DFT results

formula, space group, functional, remark, result
Pt3Rb2Se4, No. 69, r2SCAN meta-GGA, -, unit-cell volume (36 atoms) 1004 Å³; volume per atom 27.88 Å³
Cr2B2O5, No. 2, r2SCAN+U+rVV10, -, cell volume 193.1 Å³; number of atoms in the cell 18
Mo3InSe4, No. 2, r2SCAN meta-GGA, -, conventional cell volume 346.9 Å³; number of atoms in the cell 16
ErAs, Fm-3m, DFT (PBE), -, cell volume (Z = 4) 198.2 Å³; volume per atom 24.78 Å³
δ-MoN, P63mc, PET-OMat-S (machine-learned potential), -, unit cell volume 161.8 Å³; number of formula units Z 8
2H-silicon carbide, -, PET-MAD-S 1.6 (machine-learned potential), -, cell volume V (4 atoms) 41.49 Å³
CaMgPH, P63mc, DFT-LDA, -, unit cell volume (Z = 2) 140.7 Å³
NbAl5, R-3c, PET-OMat-S (machine-learned potential), -, "unit cell volume (hexagonal axes, 36 atoms) 589.2 Å³; volume per atom 16.37 Å³"
PdIr5, No. 123, DFT (PBEsol), -, unit cell volume 84.92 Å³; number of formula units Z 1
Li13Pd3, P4/nmm, r2SCAN meta-GGA, -, unit-cell volume 512.0 Å³; number of atoms in the cell 32
Co2FeRh6Ti3, No. 12, r2SCAN meta-GGA, not the ground state; doubtful: it relaxed to a cell whose proportions differ from the given one's by over 8%, unit cell volume 328.2 Å³; number of atoms in the cell 24; volume per atom 13.68 Å³
Zn3Cu9Ti4, No. 221, r2SCAN meta-GGA, -, cell volume V 207.0 Å³; number of formula units Z 1
NaI, Fm-3m, MACE-MPA-0 (machine-learned potential), -, unit cell volume 279.0 Å³; number of atoms in the cell 8
InMg, No. 38, r2SCAN meta-GGA, -, unit cell volume 94.46 Å³; number of formula units Z 2; volume per atom 23.62 Å³
Li3Au, Fm-3m, WC, -, volume of the conventional unit cell (16 atoms) 246.1 Å³; volume per atom 15.38 Å³
Al3BN4, No. 215, PBEsol+SOC, -, unit cell volume (8 atoms) 73.86 Å³
Bi2I4O13, No. 19, DFT (PBEsol), -, unit cell volume 1173 Å³; number of formula units Z 4; volume per atom 15.43 Å³
orthorhombic molybdenum nickel boride, -, r2SCAN meta-GGA, -, cell volume V (10 atoms) 102.1 Å³
ZrHfSbN, No. 187, r2SCAN meta-GGA, -, unit cell volume 137.3 Å³; number of formula units Z 2
hcp rhenium, -, AM05, -, unit cell volume 28.91 Å³; number of atoms in the cell 2
AgPS, No. 62, r2SCAN+U, -, volume of the unit cell (12 atoms) 249.6 Å³; volume per atom 20.80 Å³
zinc blende SiGe, -, PW91, -, unit-cell volume 177.0 Å³; number of formula units Z 4
AsSbSTe2, No. 160, DFT-LDA, -, cell volume (hexagonal axes) 396.0 Å³; number of atoms in the cell 15; volume per atom 26.40 Å³
BiAsO3, No. 11, r2SCAN meta-GGA, -, unit cell volume 145.3 Å³; number of formula units Z 2